NbWSe4 in Cm, sheet, 1 layer by PBE+D3(BJ) -> energy of cleavage 0.64 J/m^2
Cl2LiNa in R-3m by r²SCAN+rVV10 -> cell volume per atom 18.9 Å3/atom
Be2CuF6 in C2/m by r²SCAN -> density ρ 2.71 g/cm3, energy relative to competing phases 61 meV atom⁻¹, energy of cohesion 4.75 eV per atom
Y3Pt2Ge2Sb in Cmcm by r²SCAN -> E_form -1.18 eV per atom